{"compound": "Mg3B7O13S", "space_group": "I-4c2", "method": "r²SCAN", "mean Bader basin volume V_Bader of Mg [Å³]": 5.3, "mean Bader basin volume V_Bader of B [Å³]": 1.2, "mean Bader basin volume V_Bader of O [Å³]": 12.4, "mean Bader basin volume V_Bader of S [Å³]": 33.4}
{"compound": "ML SnSe/Bi(0001)", "method": "r2SCAN+rVV10 with HSE06 band edges", "remark": "this method failed a lab check: a barrier's change between two contacts, against spectra", "barrier height ΦBn [eV]": 0.798, "barrier height ΦBp [eV]": 0.747}